Computed values

* SrCaMgSbAs (space group Cmc21): r2SCAN (remark: signs depend on the cell's orientation) second-order nonlinear coefficient d31 -19.3 pm/V, second-order nonlinear coefficient d33 -13.4 pm/V, second-order nonlinear coefficient d32 2.42 pm/V
* RhPSe (space group P2₁3, cubic): r2SCAN (remark: signs depend on the cell's orientation) second-order nonlinear coefficient d14 -19.7 pm/V